DFT results

Ru2Sb3P (Pm), at 300 K by r2SCAN meta-GGA => lattice contribution to the thermal conductivity parallel to a 14 W/m·K, b-axis lattice thermal conductivity 17 W/m·K, κ_lat (c axis) 14 W/m·K
BaMgB2O5 (P21/c), at 600 K by r2SCAN meta-GGA => lattice contribution to the thermal conductivity parallel to a 0.81 W/m·K, b-axis lattice thermal conductivity 1.5 W/m·K, κ_lat (c axis) 1.2 W/m·K